According to PET-MAD-S 1.6 (machine-learned potential), In2AlBSb4 (Amm2) has a volume of the conventional unit cell (16 atoms) of 460.5 Å³.
According to r2SCAN meta-GGA, Hg4B6O13 (I-43m) has a cell volume V of 491.7 Å³, a number of formula units Z of 2 and a volume per atom of 10.69 Å³.